DFT results

## LuPO4 (space group P6222)
PBEsol results
unit cell volume: 245.3 Å³
number of formula units Z: 3
volume per atom: 13.63 Å³

## Sc<sub>2</sub>SbTe<sub>5</sub> (space group Pm)
r2SCAN+rVV10 results
cell volume: 2498 Å³
number of formula units Z: 10

## TlAgAl2F8 (space group I4/mmm)
r²SCAN results
cell volume: 319.7 Å³
number of atoms in the cell: 24

## Tl<sub>3</sub>AlF<sub>6</sub> (space group R-3)
r2SCAN+rVV10 results
conventional cell volume (hexagonal axes): 501.9 Å³
number of formula units Z: 3

## CrNbN<sub>2</sub> (space group P-6m2)
PBEsol results
volume of the conventional unit cell: 37.49 Å³
number of formula units Z: 1

## WReSe<sub>4</sub> (space group P-6m2)
PBE+D3(BJ) results
unit cell volume: 117.9 Å³
number of atoms in the cell: 6

## CsAcTe<sub>2</sub> (space group P6<sub>3</sub>/mmc)
PET-MAD-S 1.6 (machine-learned potential) results
unit cell volume: 363.9 Å³
number of atoms in the cell: 8

## CsLi<sub>5</sub>S<sub>3</sub> (space group P4/nmm)
r²SCAN results
unit-cell volume: 342.5 Å³
number of formula units Z: 2
volume per atom: 19.03 Å³

## ordered Ga<sub>0.2</sub>Al<sub>0.8</sub>Sb<sub>0.6</sub>As<sub>0.4</sub> (space group R3m)
HSE06 results
unit cell volume (hexagonal axes, 30 atoms): 802.5 Å³
volume per atom: 26.75 Å³

## La<sub>3</sub>Ni<sub>2</sub>N<sub>3</sub>SbP (space group Cmcm)
PBEsol results
volume of the unit cell (40 atoms): 665.3 Å³

## NbTaV (space group Imma)
HSE06 results
unit cell volume (12 atoms): 201.7 Å³

## Ta<sub>5</sub>Mo (space group P-3m1)
MACE-MPA-0 (machine-learned potential) results
unit cell volume (Z = 1): 106.6 Å³
volume per atom: 17.77 Å³

## Li<sub>2</sub>Cd<sub>2</sub>SbP (space group R3m)
r²SCAN results
cell volume V (hexagonal axes): 392.6 Å³
number of formula units Z: 3
volume per atom: 21.81 Å³

## Be<sub>3</sub>As<sub>2</sub> (space group I-42d)
r2SCAN+rVV10 results
unit cell volume: 293.2 Å³
number of atoms in the cell: 20

## CuCoAuSe<sub>3</sub> (space group P4/nmm)
r2SCAN+rVV10 results
unit cell volume (Z = 2): 251.4 Å³

## Sr<sub>3</sub>RhCu (space group P2<sub>1</sub>/m)
r²SCAN results
cell volume V: 318.4 Å³
number of atoms in the cell: 10

## YRuRhGe<sub>2</sub> (space group I-4m2)
r²SCAN results
unit-cell volume: 175.0 Å³
number of atoms in the cell: 10

## Cs<sub>2</sub>AlGaS<sub>4</sub> (space group C2)
SevenNet-l3i5 (machine-learned potential) results
unit cell volume: 526.8 Å³
number of formula units Z: 2

## RbBrCl<sub>4</sub> (space group P-1)
r2SCAN+rVV10 results
unit cell volume (12 atoms): 371.0 Å³
volume per atom: 30.92 Å³

## SrAlGe (space group P-6m2)
rev-vdW-DF2 results
volume of the unit cell: 76.88 Å³
number of atoms in the cell: 3

## AlTiN (space group I4<sub>1</sub>md)
r²SCAN results
unit cell volume (12 atoms): 141.8 Å³

## TaNi4Pb (space group F-43m)
r²SCAN results
unit cell volume (Z = 4): 319.4 Å³

## Tl<sub>2</sub>Ta<sub>2</sub>O<sub>7</sub> (space group Imma)
r²SCAN results
volume of the conventional unit cell: 601.0 Å³
number of formula units Z: 4

## Li3Mo6S8 (space group R3)
r²SCAN results
volume of the conventional unit cell (hexagonal axes): 880.8 Å³
number of formula units Z: 3